DFT results

When Au2 In1 (#36) is calculated with DFT-r2SCAN, the energy above hull is 3 meV/atom, the cohesive energy is 3.27 eV/atom, the states at Fermi level is 0.27 per eV per atom, the unenhanced Sommerfeld coefficient is 1.89 mJ/(mol K²), the density is 14.01 g/cm³ and the formation energy with spin-orbit coupling is -0.186 eV/atom.

We ran PBEsol+DMFT on Mo1 Pt2 (#71) and found that its electronic heat capacity coefficient γ is 4.737 mJ/(mol K²).

We ran r²SCAN+rVV10 on CoPd3Te8 (C2/m) and found that its energy above hull is 5 meV/atom, its cohesive energy is 3.50 eV/atom, its states at Fermi level is 0.35 per eV per atom, its unenhanced Sommerfeld coefficient is 10.0 mJ/(mol K²), its density is 8.06 g/cm³ and its formation energy with spin-orbit coupling is -0.303 eV/atom.

We ran PBEsol+DMFT on Ni1 Sb1 Zr1 (#186) and found that its electronic heat capacity coefficient γ is 3.627 mJ/(mol K²).

When Fe1 Zn1 Zr6 (#139) is calculated with DFT-r2SCAN, the energy above hull is 66 meV/atom, the cohesive energy is 5.09 eV/atom, the states at Fermi level is 0.76 per eV per atom, the unenhanced Sommerfeld coefficient is 14.40 mJ/(mol K²) and the density is 6.79 g/cm³.

We ran r²SCAN+rVV10, harmonic, at constant volume on Ge6 Sc1 Te2 (#166) and found that its harmonic heat capacity at 298 K by r2SCAN is 209.7 J/(mol K).

We ran r²SCAN+rVV10 on CrPSe2S2 (C2/m) and found that its vibrational entropy (50 K) is 16.2 J/(mol K), its vibrational entropy (100 K) is 52.2 J/(mol K), its vibrational entropy (200 K) is 118.8 J/(mol K), its vibrational entropy (298 K) is 168.0 J/(mol K), its vibrational entropy (600 K) is 265.2 J/(mol K) and its vibrational entropy (1000 K) is 340.2 J/(mol K).

When Pt2 Si3 Ti3 (#63) is calculated with DFT-r2SCAN, the energy above hull is 68 meV/atom, the cohesive energy is 5.86 eV/atom, the states at Fermi level is 0.56 per eV per atom, the unenhanced Sommerfeld coefficient is 10.48 mJ/(mol K²), the density is 8.53 g/cm³ and the formation energy with spin-orbit coupling is -0.926 eV/atom.

We ran DFT-PBEsol on Ba1 P1 Pd1 (#194) and found that its lowest optical phonon at the zone centre (negative if imaginary) is 64.75 cm⁻¹, its mean linear thermal expansion coefficient at 300 K is 10.77 10⁻⁶/K, its mean Grüneisen parameter at 300 K is 1.413, its heat capacity at constant pressure at 300 K is 73.41 J/(mol K) and its entropy at 298.15 K is 119.04 J/(mol K).

We ran DFT-r2SCAN on Sc2Cr4Ge3C3 (C2/c) and found that its energy above hull is 0.0 meV/atom, its cohesive energy is 5.06 eV/atom, its states at Fermi level is 0.29 per eV per atom, its unenhanced Sommerfeld coefficient is 8.0 mJ/(mol K²) and its density is 5.95 g/cm³.

When ScHf3Zr2CuTe2 (Pnma) is calculated with r²SCAN+rVV10, harmonic, the top of the phonon spectrum by r2SCAN is 241 cm⁻¹, the vibrational entropy at 298 K by r2SCAN is 342.0 J/(mol K), the most imaginary phonon (negative, or 0 if there is none) by r2SCAN is 0 cm⁻¹, the root-mean-square displacement of Te along one axis at 0 K by r2SCAN is 0.034 Å, the mean frequency of Te's vibrations by r2SCAN is 142 cm⁻¹ and the mean force constant of Te by r2SCAN is 172 N/m.

We ran PBEsol+DMFT on a nanosheet of Nb1 S5 V1 (#11) (1-layer slab) and found that its electronic heat capacity coefficient γ is 8.701 mJ/(mol K²).

We ran PBEsol+DMFT on Co3 Pt2 (#164) ((0001)-plane biaxial strain: -0.75%) and found that its electronic heat capacity coefficient γ is 85.65 mJ/(mol K²).

When ordered Mg0.75Zn0.25Ga3 (#123) is calculated with DFT-r2SCAN, the energy above hull is 93 meV/atom, the cohesive energy is 2.54 eV/atom, the states at Fermi level is 0.31 per eV per atom, the unenhanced Sommerfeld coefficient is 2.88 mJ/(mol K²) and the density is 5.75 g/cm³.

When Ba5H4S2 (R-3m) is calculated with r²SCAN+rVV10, the energy above hull is 56 meV/atom, the cohesive energy is 3.62 eV/atom, the states at Fermi level is 0.36 per eV per atom, the unenhanced Sommerfeld coefficient is 9.5 mJ/(mol K²) and the density is 4.05 g/cm³.

When Ca2NiRh4Sb3 (P-4m2) is calculated with DFT-r2SCAN, the energy above hull is 62 meV/atom, the cohesive energy is 4.47 eV/atom, the states at Fermi level is 0.60 per eV per atom, the unenhanced Sommerfeld coefficient is 14.2 mJ/(mol K²), the density is 7.66 g/cm³ and the formation energy with spin-orbit coupling is -0.639 eV/atom.